Simulation summary

formula & symmetry & system & theory & remark & bulk modulus [GPa] \\
\hline
Ba4InIrO8 & Cmmm & - & DFT (r2SCAN) & - & 104 \\
La2RhN3 & Immm & - & DFT (r2SCAN) & - & 159 \\
ordered Hg0.5Mg0.5Se0.75Te0.25 & P-4m2 & - & DFT (LDA) & - & 50 \\
ZrV2O6 & Cm & - & r²SCAN+U & - & 165 \\
Pd5Zn & Cmmm & - & DFT (r2SCAN) & - & 177 \\
MnRhZn6 & Fm-3m & - & MACE-MPA-0 (machine-learned potential) & - & 112 \\
ordered W0.5Mo0.5N & P-6m2 & on the lattice of NbMoN2 & DFT (r2SCAN) & doubtful: the result may have an error that comes from the set-up or the analysis & 330 \\
CrCo8 & I4/mmm & - & PET-OMat-S (machine-learned potential) & - & 157 \\